{"formula": "ThCo2Ge2", "sg": "P4/nmm", "xc": "SevenNet-0 (machine-learned potential)", "volume of the conventional unit cell [Å³]": 166.8, "number of formula units Z": 2, "volume per atom [Å³]": 16.68}
{"formula": "rhombohedral intermetallic Mg₃TiRh₄", "sg": "R3̄m", "xc": "DFT-LDA", "unit cell volume (hexagonal axes, 24 atoms) [Å³]": 338.0}
{"formula": "tetragonal magnesium yttrium selenide MgY₂Se₄", "sg": "I4̄", "xc": "PBEsol0", "volume of the unit cell [Å³]": 450.2, "number of atoms in the cell": 14, "volume per atom [Å³]": 32.16}
{"formula": "tetragonal intermetallic Fe₉CoPd₂", "sg": "P4/mmm", "xc": "EAM (force field)", "unit cell volume [Å³]": 144.8, "number of formula units Z": 1, "volume per atom [Å³]": 12.06}
{"formula": "orthorhombic cesium nickel oxide CsNiO₂", "sg": "Cmcm", "xc": "r²SCAN", "unit cell volume (16 atoms) [Å³]": 338.1, "volume per atom [Å³]": 21.13}
{"formula": "trigonal Zn₃Cd₃S₂Te₄", "sg": "P3m1", "xc": "GGA-PBEsol", "unit cell volume (12 atoms) [Å³]": 334.6, "volume per atom [Å³]": 27.88}
{"formula": "LiEu2Al", "sg": "P4/mmm", "xc": "r2SCAN+rVV10", "volume of the conventional unit cell (Z = 1) [Å³]": 116.5}
{"formula": "half-Heusler BiPdNd", "xc": "SevenNet-l3i5 (machine-learned potential)", "remark": "not the ground state", "unit-cell volume [Å³]": 323.8, "number of atoms in the cell": 12}
{"formula": "rhombohedral bismuth tungsten oxide Bi₆WO₁₂", "sg": "R3̄", "xc": "r²SCAN", "volume of the conventional unit cell (hexagonal axes, 57 atoms) [Å³]": 884.1, "volume per atom [Å³]": 15.51}
{"formula": "tetragonal hafnium zirconium niobium oxide HfZr₂NbO₈", "sg": "P4̄m2", "xc": "GGA-PBEsol", "cell volume V (Z = 1) [Å³]": 129.8, "volume per atom [Å³]": 10.81}
{"formula": "tetragonal cesium calcium fluoride Cs₂CaF₄", "sg": "I4/mmm", "xc": "r2SCAN0", "unit cell volume (Z = 2) [Å³]": 296.8}
{"formula": "monoclinic intermetallic Zr₂Co₂Al", "sg": "C2/m", "xc": "PET-OMat-S (machine-learned potential)", "unit cell volume (Z = 2) [Å³]": 161.0}